First-principles data

GdRuSi (space group P4/nmm) by PBEsol => conventional cell volume 114.2 Å³, number of formula units Z 2, volume per atom 19.04 Å³